Calculated properties

1. rhombohedral CdSSeZn [R3m]: Stillinger-Weber (force field) unit cell volume (hexagonal axes, 24 atoms) 565.9 Å³